Simulation summary

Compound & Space group & Case & Theory & Remark & Result \\
\hline
dititanium oxide (0001)/cubic carbon(111) & - & - & r2SCAN+rVV10 & - & shortest interatomic distance across the interface 2.08 Å \\
Ga7P3As4 & R3m & - & DFT-PBEsol & - & directional harmonic mean hole mass ⟨1/m$_{h}$*⟩⁻¹ 0.145 m_e \\
Ir$_{4}$Ge$_{5}$ & P$\bar{4}$c2 & (100) slab, a half layer of Ge termination above Ge and Ge, from the bulk band edges & DFT-HSE06 & - & E$_{vac}$ − E$_{VBM}$ 4.61 eV \\
Co$_{5}$Cu$_{2}$ & Immm & - & DFT-HSE06 & - & net magnetic moment μ 1.37 μB/atom \\
Ba3Al2P4 & Pnma & (011) surface, ending in Ba over P, from the bulk band edges & DFT-HSE06 & - & E$_{vac}$ − E$_{VBM}$ 3.15 eV \\
NbCrCo & Amm2 & - & DFT-r2SCAN & - & Cr–Cr nearest-neighbor distance 2.35 Å; Co–Co nearest-neighbor distance 2.37 Å; d$_{NN}$(Cr–Co) 2.40 Å; d$_{NN}$(Nb–Co) 2.81 Å \\
δ-tungsten mononitride & P$\bar{6}$m2 & +5.4% shear strain between [1-100] and [11-20] & DFT-r2SCAN & without LO-TO splitting & highest-frequency Γ mode without LO–TO splitting 479 cm⁻¹ \\
YAgCr$_{2}$O$_{8}$ & I$\bar{4}$ & - & DFT-r2SCAN & signs depend on the cell's orientation & piezoelectric stress constant (e$_{14}$) 0.00 C/m²; piezoelectric stress constant (e$_{15}$) 0.03 C/m²; piezoelectric stress constant (e$_{31}$) 0.05 C/m²; piezoelectric stress constant (e$_{36}$) 0.16 C/m² \\
Ba1 Ge2 Pd1 Si1 & I4mm & - & DFT (LDA) & - & mean density of states in a window of roughly ±0.2 eV centred on E$_{F}$ 0.391 states/eV per atom \\
melt-quenched amorphous Zr-Sr-O (cation ratio Zr:Sr = 60:40) & - & - & r2SCAN+rVV10 & a learned potential made the glass; this method failed its lab check; its conductivities tend to be low & Allen–Feldman thermal conductivity κ$_{AF}$ at room temperature 0.793 W/m-K; D$_{th}$ at room temperature 0.356 mm²/s \\
tetragonal perovskite TiSnO3 & P4mm & - & DFT-r2SCAN & - & maximum phonon wavenumber 931 cm⁻¹; maximum ω$_{LO}$(Γ) 917 cm⁻¹; average phonon wavenumber 316 cm⁻¹; Debye characteristic temperature from the first moment of the phonon spectrum 606 K; width of the largest phonon bandgap 78 cm⁻¹; zero-point energy (ZPE) 58.8 meV per atom \\
La$_{4}$Bi$_{2}$N$_{2}$Se & C2/m & - & DFT-HSE06 & - & calculated SOC-corrected band gap 0.00 eV \\